MS-B86bl gives TiVSi (space group P4/nmm) a unit-cell volume (Z = 2) of 87.06 Å³ and a volume per atom of 14.51 Å³.

r²SCAN gives PbTe2 (space group Pa-3) a unit-cell volume of 464.7 Å³ and a number of atoms in the cell of 12.

r²SCAN gives Au2AlAsSe4 (space group I-4) a unit-cell volume of 412.6 Å³ and a number of formula units Z of 2.

r²SCAN gives CeZnTl (space group P6_3/mmc) a unit-cell volume (6 atoms) of 151.0 Å³.

PET-OMat-S (machine-learned potential) gives Hg3STe2 (space group I-4m2) a unit-cell volume of 401.1 Å³, a number of atoms in the cell of 12 and a volume per atom of 33.42 Å³.

HSE06 gives TaPb2CGe2 (space group I-4m2) a unit-cell volume (Z = 2) of 272.7 Å³.

AM05 gives SrAuAs (space group P-6m2) a unit-cell volume of 73.45 Å³, a number of atoms in the cell of 3 and a volume per atom of 24.48 Å³.

r²SCAN+rVV10 gives HgCdSe2 (space group Cm) a unit-cell volume of 459.0 Å³ and a number of formula units Z of 4.